Q: What does r²SCAN+rVV10 give for KCuBeSiSe4 (space group Ama2, orthorhombic)?
A: The total magnetic moment is 0.00 μB per formula unit.

Task: estimate the PBE result for V3Ga2 (space group P4/mbm, tetragonal).
Answer: magnetic moment 0.00 μB/formula unit